Simulation summary

tetragonal BaMnIrAs₂ (space group I4̄m2); SevenNet-0 (machine-learned potential); volume of the conventional unit cell: 218.8 Å³; number of atoms in the cell: 10; volume per atom: 21.88 Å³